We ran r2SCAN+rVV10 on a-Hf0.51Al0.34La0.15O1.755 (remark: a learned potential made the glass) and found that its S_vib at T = 300 K is 2.27 k_B per atom and its phonon zero-point energy is 72.2 meV/atom.
When hexagonal La3RhIn3Sn2 in P-62m is calculated with PBEsol+DMFT, the Sommerfeld coefficient is 8.883 mJ/(mol K²).
When tetragonal NiAlNO in P4/nmm is calculated with PBEsol+DMFT, the Sommerfeld coefficient is 5.808 mJ/(mol K²).
When monoclinic Au6Zn2Ge in C2/m is calculated with r2SCAN, the formation energy relative to the convex hull is 90 meV/atom, the cohesive energy of the solid is 3.08 eV/atom, the density of states at the Fermi level is 0.27 per eV per atom, the bare Sommerfeld coefficient is 5.76 mJ/(mol K²), the D_calc is 14.94 g/cm^3 and the formation energy E_f calculated with spin–orbit coupling (SOC) is -0.046 eV/atom.
When PtAgB in R-3m is calculated with r2SCAN, the formation energy relative to the convex hull is 31 meV/atom, the cohesive energy of the solid is 5.03 eV/atom, the density of states at the Fermi level is 0.11 per eV per atom, the bare Sommerfeld coefficient is 0.78 mJ/(mol K²), the D_calc is 12.55 g/cm^3 and the formation energy E_f calculated with spin–orbit coupling (SOC) is -0.098 eV/atom.
When monoclinic Ti2Ta6V in C2/m is calculated with r2SCAN, the formation energy relative to the convex hull is 79 meV/atom, the cohesive energy of the solid is 6.81 eV/atom, the density of states at the Fermi level is 1.36 per eV per atom, the bare Sommerfeld coefficient is 28.80 mJ/(mol K²), the D_calc is 13.01 g/cm^3 and the formation energy E_f calculated with spin–orbit coupling (SOC) is 0.046 eV/atom.
We ran PET-MAD, harmonic, at constant volume, on a structure that the potential relaxed and DFT didn't on orthorhombic Ca2RhSi in Pmc2_1 and found that its harmonic heat capacity at 298 K by a learned potential is 93.6 J/(mol K).
We ran r2SCAN on tetragonal Ca5Ga3 in I4/mcm and found that its density at 300 K is 2.87 g/cm^3, its bulk modulus K0 in the static approximation is 33 GPa, its bulk modulus at 0 K is 32 GPa, its bulk modulus at 300 K is 31 GPa, its constant-pressure heat capacity at 300 K is 200.8 J/(mol K) and its specific heat capacity at 300 K is 0.490 J g⁻¹ K⁻¹.
We ran r2SCAN+U on monoclinic CrRhO4 in P2_1/c and found that its formation energy relative to the convex hull is 0.0 meV/atom, its density of states at the Fermi level is 0.15 per eV per atom, its bare Sommerfeld coefficient is 2.16 mJ/(mol K²) and its D_calc is 6.07 g/cm^3.
When trigonal Ru2SiGe3 in P3m1 (on the lattice of Sn2SiGe3) is calculated with PBEsol+DMFT (remark: doubtful: a control may not isolate what it is meant to, or may not be quite as described), the Sommerfeld coefficient is 8.574 mJ/(mol K²).
We ran PET-MAD, harmonic, at constant volume, on a structure that the potential relaxed and DFT didn't on orthorhombic Sr3ScInSb4 in Pmn2_1 and found that its harmonic heat capacity at 298 K by a learned potential is 217.8 J/(mol K).
We ran r2SCAN on orthorhombic HfNb3 in Immm and found that its formation energy relative to the convex hull is 45 meV/atom, its cohesive energy of the solid is 6.37 eV/atom, its density of states at the Fermi level is 1.42 per eV per atom, its bare Sommerfeld coefficient is 13.36 mJ/(mol K²), its D_calc is 10.01 g/cm^3 and its formation energy E_f calculated with spin–orbit coupling (SOC) is 0.042 eV/atom.
When orthorhombic DyCoSi2 in Cmcm is calculated with r2SCAN, the formation energy relative to the convex hull is 0.0 meV/atom, the density of states at the Fermi level is 0.44 per eV per atom, the bare Sommerfeld coefficient is 4.12 mJ/(mol K²) and the D_calc is 7.21 g/cm^3.
When CaMg2PtAl3Ge2 in Amm2 is calculated with r2SCAN, the formation energy relative to the convex hull is 39 meV/atom, the cohesive energy of the solid is 3.91 eV/atom, the density of states at the Fermi level is 0.24 per eV per atom, the bare Sommerfeld coefficient is 5.13 mJ/(mol K²), the D_calc is 5.13 g/cm^3 and the formation energy E_f calculated with spin–orbit coupling (SOC) is -0.609 eV/atom.
We ran r2SCAN on tetragonal V2CoRh in P4/mmm and found that its formation energy relative to the convex hull is 87 meV/atom, its cohesive energy of the solid is 5.09 eV/atom, its density of states at the Fermi level is 1.01 per eV per atom, its bare Sommerfeld coefficient is 9.52 mJ/(mol K²) and its D_calc is 8.70 g/cm^3.
When monoclinic Pd4Cu3Ge2 in C2/m is calculated with r2SCAN, the formation energy relative to the convex hull is 77 meV/atom, the cohesive energy of the solid is 4.25 eV/atom, the density of states at the Fermi level is 0.28 per eV per atom, the bare Sommerfeld coefficient is 5.85 mJ/(mol K²) and the D_calc is 10.26 g/cm^3.
We ran r2SCAN on monoclinic Hf3Cu4Zn2 in C2/m and found that its formation energy relative to the convex hull is 58 meV/atom, its cohesive energy of the solid is 4.35 eV/atom, its density of states at the Fermi level is 0.64 per eV per atom, its bare Sommerfeld coefficient is 13.68 mJ/(mol K²), its D_calc is 11.1 g/cm^3 and its formation energy E_f calculated with spin–orbit coupling (SOC) is -0.171 eV/atom.
When monoclinic CuTh2(PO4)3 in C2/c is calculated with r2SCAN, the isochoric molar heat capacity at 50 K is 65 J/(mol K), the isochoric molar heat capacity at 100 K is 146 J/(mol K), the isochoric molar heat capacity at 200 K is 243 J/(mol K), the isochoric molar heat capacity at 298 K is 304 J/(mol K), the isochoric molar heat capacity at 600 K is 392 J/(mol K) and the isochoric molar heat capacity at 1000 K is 425 J/(mol K).
When CrB-type NbB (+2.25% biaxial strain in the (001) plane) is calculated with PBEsol+DMFT, the Sommerfeld coefficient is 1.456 mJ/(mol K²). When unstrained NbB (Cmcm) is measured, the Sommerfeld coefficient is 1.55 mJ/(mol K²).
We ran r2SCAN on orthorhombic La3B2N4 in Immm and found that its formation energy relative to the convex hull is 0.0 meV/atom, its cohesive energy of the solid is 6.33 eV/atom, its density of states at the Fermi level is 0.12 per eV per atom, its bare Sommerfeld coefficient is 2.43 mJ/(mol K²) and its D_calc is 6.40 g/cm^3. In experiments on it, the density is 6.43 g/cm³ (orthorhombic, single crystal, calculated from X-ray cell, X-ray diffraction).
We ran PBEsol+DMFT on tetragonal NbWPt6 in P4/mmm and found that its Sommerfeld coefficient is 35.056 mJ/(mol K²).
When trigonal CsNaIn2Bi2 in P-3m1 is calculated with r2SCAN+rVV10, the formation energy relative to the convex hull is 19 meV/atom, the cohesive energy of the solid is 2.42 eV/atom, the density of states at the Fermi level is 0.19 per eV per atom, the bare Sommerfeld coefficient is 2.64 mJ/(mol K²), the D_calc is 6.27 g/cm^3 and the formation energy E_f calculated with spin–orbit coupling (SOC) is -0.370 eV/atom.
We ran r2SCAN on rhombohedral Cu2Cr3AsS8 in R-3m and found that its formation energy relative to the convex hull is 0.0 meV/atom, its cohesive energy of the solid is 3.92 eV/atom, its density of states at the Fermi level is 0.40 per eV per atom, its bare Sommerfeld coefficient is 13.0 mJ/(mol K²) and its D_calc is 4.20 g/cm^3.
When LaAg2Zn3 in P6/mmm is calculated with r2SCAN, the formation energy relative to the convex hull is 0.0 meV/atom, the cohesive energy of the solid is 2.64 eV/atom, the density of states at the Fermi level is 0.49 per eV per atom, the bare Sommerfeld coefficient is 6.90 mJ/(mol K²) and the D_calc is 7.95 g/cm^3.